Calculated properties

Q: What does r2SCAN+U shifted to the HSE06 gap give for BaSm2NiO5 (Immm)?
A: The na(589 nm) is 2.08, the refractive index for 589 nm light polarised parallel to the b-axis is 2.06 and the real part of the refractive index for E ∥ c at 589 nm is 2.11.

Task: estimate the r2SCAN+rVV10 shifted to the HSE06 gap result for C14H10FNO2 (P-1).
Answer: RI at 589 nm (vibration direction 33° from a) 1.68, 589 nm refractive index for polarization 44° off the c-axis 1.86 and index of refraction at 589 nm along a principal axis tilted 45° from b 2.03

Q: What does r2SCAN shifted to the HSE06 gap give for GaNa4Cl5 (C2/m, monoclinic)?
A: The refractive index for 589 nm light polarised parallel to the b-axis is 1.76, the refractive index at 589 nm normal to the bc plane is 1.77 and the real part of the refractive index for E ∥ c at 589 nm is 1.78.

Q: What does r2SCAN shifted to the HSE06 gap give for CaWO4 (P21/c)?
A: The refractive index for 589 nm light polarised parallel to the b-axis is 2.29, the RI at 589 nm (vibration direction 36° from a) is 2.32 and the 589 nm refractive index for polarization 54° off the c-axis is 2.41.
Measurements on CaWO4 (scheelite) find a refractive index of 1.918 (single crystal, in the basal plane, red light).

Q: What does r2SCAN+rVV10 shifted to the HSE06 gap give for C6H8FNO2 (P41, tetragonal)?
A: The refractive index at 589 nm (E ⊥ c) is 1.62 and the real part of the refractive index for E ∥ c at 589 nm is 1.60.

Q: What does r2SCAN shifted to the HSE06 gap give for GaBiSrO5 (C2/c, monoclinic)?
A: The 589 nm refractive index for polarization 17° off the c-axis is 2.07, the refractive index for 589 nm light polarised parallel to the b-axis is 2.10 and the RI at 589 nm (vibration direction 42° from a) is 2.12.

Q: What does r2SCAN+rVV10 shifted to the HSE06 gap give for GaCs4Br7 (C2, monoclinic)?
A: The 589 nm refractive index for polarization 57° off the c-axis is 1.74, the refractive index for 589 nm light polarised parallel to the b-axis is 1.75 and the RI at 589 nm (vibration direction 27° from a) is 1.76.

Q: What does r2SCAN shifted to the HSE06 gap give for NbAlBa4O8 (P21/c, monoclinic)?
A: The na(589 nm) is 1.96, the refractive index for 589 nm light polarised parallel to the b-axis is 1.98 and the refractive index along c* at a wavelength of 589 nm is 1.99.

Q: What does r2SCAN+rVV10 shifted to the HSE06 gap give for C9H10ClNO2 (P-1)?
A: The RI at 589 nm (vibration direction 26° from a) is 1.58, the index of refraction at 589 nm along a principal axis tilted 5° from b is 2.00 and the 589 nm refractive index for polarization 18° off the c-axis is 2.15.

Task: estimate the r2SCAN+rVV10 shifted to the HSE06 gap result for CdC2O4·3H2O (P-1, triclinic).
Answer: index of refraction at 589 nm along a principal axis tilted 44° from b 1.58, index of refraction at 589 nm along a principal axis tilted 52° from b 1.60 and 589 nm refractive index for polarization 28° off the c-axis 1.62

Q: What does r2SCAN shifted to the HSE06 gap give for RbTlPbO3 (P21/m)?
A: The RI at 589 nm (vibration direction 40° from a) is 2.07, the 589 nm refractive index for polarization 45° off the c-axis is 2.30 and the refractive index for 589 nm light polarised parallel to the b-axis is 2.36.

Task: estimate the r2SCAN shifted to the HSE06 gap result for CuGa(SO4)2 (C2/m).
Answer: refractive index for 589 nm light polarised parallel to the b-axis 1.66, RI at 589 nm (vibration direction 23° from a) 1.66 and 589 nm refractive index for polarization 32° off the c-axis 1.68